First-principles data

When cubic Ba$_{4}$As$_{2}$Se (space group Fd-3m, cubic) is calculated with r²SCAN+rVV10, the elastic stiffness constant C$_{11}$ is 29.5 GPa, the elastic stiffness constant C$_{12}$ is 26.7 GPa and the elastic stiffness constant C$_{44}$ is 8.7 GPa. When triclinic Cu$_{2}$PO$_{4}$ (space group P-1, triclinic) is calculated with r²SCAN, the elastic stiffness constant C$_{24}$ is -5.7 GPa, the elastic stiffness constant C$_{25}$ is 6.9 GPa, the elastic stiffness constant C$_{26}$ is -9.4 GPa, the elastic stiffness constant C$_{34}$ is -3.8 GPa, the elastic stiffness constant C$_{35}$ is 14.0 GPa and the elastic stiffness constant C$_{36}$ is -8.5 GPa. When orthorhombic In$_{4}$AsP$_{3}$ (space group Amm2, orthorhombic) is calculated with r²SCAN+rVV10, the elastic stiffness constant C$_{11}$ is 119 GPa, the elastic stiffness constant C$_{12}$ is 31.0 GPa, the elastic stiffness constant C$_{13}$ is 53.9 GPa, the elastic stiffness constant C$_{22}$ is 119 GPa, the elastic stiffness constant C$_{23}$ is 54.1 GPa and the elastic stiffness constant C$_{33}$ is 95.7 GPa. When GaAl5 (space group P-3m1) is calculated with r²SCAN, the elastic stiffness constant C$_{11}$ is 125 GPa, the elastic stiffness constant C$_{12}$ is 63.5 GPa, the elastic stiffness constant C$_{13}$ is 66.7 GPa, the elastic stiffness constant C$_{33}$ is 134 GPa, the elastic stiffness constant C$_{44}$ is 27.6 GPa and the elastic stiffness constant C$_{14}$ is -3.3 GPa. When La2GeAs (space group Cmcm) is calculated with r²SCAN+rVV10, the elastic stiffness constant C$_{11}$ is 129 GPa, the elastic stiffness constant C$_{12}$ is 42.7 GPa, the elastic stiffness constant C$_{13}$ is 58.9 GPa, the elastic stiffness constant C$_{22}$ is 115 GPa, the elastic stiffness constant C$_{23}$ is 28.3 GPa and the elastic stiffness constant C$_{33}$ is 119 GPa. We ran r²SCAN on monoclinic Ba$_{2}$CaMgAl$_{2}$F$_{14}$ (space group C2/c, monoclinic) and found that its elastic stiffness constant C$_{44}$ is 35.3 GPa, its elastic stiffness constant C$_{55}$ is 28.1 GPa, its elastic stiffness constant C$_{66}$ is 35.9 GPa, its elastic stiffness constant C$_{15}$ is -2.2 GPa, its elastic stiffness constant C$_{25}$ is -1.7 GPa and its elastic stiffness constant C$_{35}$ is 4.9 GPa. When C9H7FO2S (space group P-1) is calculated with r²SCAN+rVV10, the elastic stiffness constant C$_{45}$ is 5.8 GPa, the elastic stiffness constant C$_{46}$ is -2.5 GPa and the elastic stiffness constant C$_{56}$ is -1.6 GPa. When Cu5O4(AsO4)2 (space group P-1) is calculated with r²SCAN, the elastic stiffness constant C$_{44}$ is 22.4 GPa, the elastic stiffness constant C$_{55}$ is 51.3 GPa, the elastic stiffness constant C$_{66}$ is 44.4 GPa, the elastic stiffness constant C$_{14}$ is -17.5 GPa, the elastic stiffness constant C$_{15}$ is 4.3 GPa and the elastic stiffness constant C$_{16}$ is -11.0 GPa. We ran r²SCAN+rVV10 on rhombohedral tellurium (Te) (space group R-3, rhombohedral) and found that its elastic stiffness constant C$_{15}$ is -6.9 GPa. We ran r²SCAN on tetragonal CaCu$_{2}$SiS$_{4}$ (space group I-42m, tetragonal) and found that its elastic stiffness constant C$_{11}$ is 113 GPa, its elastic stiffness constant C$_{12}$ is 71.8 GPa, its elastic stiffness constant C$_{13}$ is 61.8 GPa, its elastic stiffness constant C$_{33}$ is 58.6 GPa, its elastic stiffness constant C$_{44}$ is 29.6 GPa and its elastic stiffness constant C$_{66}$ is 11.1 GPa. We ran r²SCAN on tetragonal BaRh$_{2}$GeAs (space group I4mm, tetragonal) and found that its elastic stiffness constant C$_{11}$ is 153 GPa, its elastic stiffness constant C$_{12}$ is 58.5 GPa, its elastic stiffness constant C$_{13}$ is 53.5 GPa, its elastic stiffness constant C$_{33}$ is 90.4 GPa, its elastic stiffness constant C$_{44}$ is 34.8 GPa and its elastic stiffness constant C$_{66}$ is 74.5 GPa. We ran r²SCAN on LaPd2 (space group Cmcm) and found that its elastic stiffness constant C$_{11}$ is 129 GPa, its elastic stiffness constant C$_{12}$ is 87.4 GPa, its elastic stiffness constant C$_{13}$ is 78.2 GPa, its elastic stiffness constant C$_{22}$ is 130 GPa, its elastic stiffness constant C$_{23}$ is 63.8 GPa and its elastic stiffness constant C$_{33}$ is 154 GPa. When Ba9Ca3La4Fe8O30 (space group P1) is calculated with r²SCAN+U, the elastic stiffness constant C$_{45}$ is 1.8 GPa, the elastic stiffness constant C$_{46}$ is 0.2 GPa and the elastic stiffness constant C$_{56}$ is -1.4 GPa. When monoclinic VMoAu (space group C2/m, monoclinic) is calculated with r²SCAN, the elastic stiffness constant C$_{44}$ is 61.5 GPa, the elastic stiffness constant C$_{55}$ is 25.4 GPa, the elastic stiffness constant C$_{66}$ is 79.4 GPa, the elastic stiffness constant C$_{15}$ is 19.4 GPa, the elastic stiffness constant C$_{25}$ is -14.5 GPa and the elastic stiffness constant C$_{35}$ is 3.9 GPa. We ran r²SCAN on Nb6VNi (space group I4/mmm) and found that its elastic stiffness constant C$_{11}$ is 229 GPa, its elastic stiffness constant C$_{12}$ is 137 GPa, its elastic stiffness constant C$_{13}$ is 143 GPa, its elastic stiffness constant C$_{33}$ is 256 GPa, its elastic stiffness constant C$_{44}$ is 37.7 GPa and its elastic stiffness constant C$_{66}$ is 50.3 GPa. When orthorhombic Cu$_{2}$HgGeTe$_{2}$Se$_{2}$ (space group Fmm2, orthorhombic) is calculated with r²SCAN+rVV10, the elastic stiffness constant C$_{11}$ is 101 GPa, the elastic stiffness constant C$_{12}$ is 31.9 GPa, the elastic stiffness constant C$_{13}$ is 49.1 GPa, the elastic stiffness constant C$_{22}$ is 91.9 GPa, the elastic stiffness constant C$_{23}$ is 51.6 GPa and the elastic stiffness constant C$_{33}$ is 74.6 GPa. We ran r²SCAN on tetragonal FePd$_{3}$Al$_{4}$ (space group P4/mmm, tetragonal) and found that its elastic stiffness constant C$_{11}$ is 219 GPa, its elastic stiffness constant C$_{12}$ is 113 GPa, its elastic stiffness constant C$_{13}$ is 137 GPa, its elastic stiffness constant C$_{33}$ is 215 GPa, its elastic stiffness constant C$_{44}$ is 101 GPa and its elastic stiffness constant C$_{66}$ is 103 GPa. We ran r²SCAN+rVV10 on monoclinic BiInSe$_{2}$ (space group C2/m, monoclinic) and found that its elastic stiffness constant C$_{11}$ is 132 GPa, its elastic stiffness constant C$_{12}$ is 21.4 GPa, its elastic stiffness constant C$_{13}$ is 18.1 GPa, its elastic stiffness constant C$_{22}$ is 72.9 GPa, its elastic stiffness constant C$_{23}$ is 25.9 GPa and its elastic stiffness constant C$_{33}$ is 55.7 GPa. We ran r²SCAN on tetragonal NiCu$_{5}$Zn$_{2}$ (space group P4/mmm, tetragonal) and found that its elastic stiffness constant C$_{11}$ is 191 GPa, its elastic stiffness constant C$_{12}$ is 138 GPa, its elastic stiffness constant C$_{13}$ is 141 GPa, its elastic stiffness constant C$_{33}$ is 187 GPa, its elastic stiffness constant C$_{44}$ is 87.5 GPa and its elastic stiffness constant C$_{66}$ is 87.7 GPa. We ran r²SCAN+rVV10 on C4H10Bi (space group P21/c) and found that its elastic stiffness constant C$_{44}$ is 4.7 GPa, its elastic stiffness constant C$_{55}$ is 6.7 GPa, its elastic stiffness constant C$_{66}$ is 7.7 GPa, its elastic stiffness constant C$_{15}$ is -0.9 GPa, its elastic stiffness constant C$_{25}$ is -0.2 GPa and its elastic stiffness constant C$_{35}$ is 2.0 GPa. When orthorhombic Ca$_{2}$AgAu$_{2}$Zn (space group Ibam, orthorhombic) is calculated with r²SCAN, the elastic stiffness constant C$_{44}$ is 24.2 GPa, the elastic stiffness constant C$_{55}$ is 16.3 GPa and the elastic stiffness constant C$_{66}$ is 25.0 GPa. We ran r²SCAN on monoclinic NbPd$_{2}$Au$_{2}$ (space group C2/m, monoclinic) and found that its elastic stiffness constant C$_{44}$ is 106 GPa, its elastic stiffness constant C$_{55}$ is 60.8 GPa, its elastic stiffness constant C$_{66}$ is 98.6 GPa, its elastic stiffness constant C$_{15}$ is 17.2 GPa, its elastic stiffness constant C$_{25}$ is 1.2 GPa and its elastic stiffness constant C$_{35}$ is -16.1 GPa. We ran r²SCAN+U on monoclinic Sr$_{2}$CoRuO$_{6}$ (space group C2/m, monoclinic) and found that its elastic stiffness constant C$_{46}$ is -11.9 GPa. When monoclinic C$_{16}$H$_{10}$CoN$_{12}$ (space group C2/m, monoclinic) is calculated with r²SCAN+rVV10, the elastic stiffness constant C$_{44}$ is -1.1 GPa, the elastic stiffness constant C$_{55}$ is 10.6 GPa, the elastic stiffness constant C$_{66}$ is 0.5 GPa, the elastic stiffness constant C$_{15}$ is -9.5 GPa, the elastic stiffness constant C$_{25}$ is -4.9 GPa and the elastic stiffness constant C$_{35}$ is -1.4 GPa.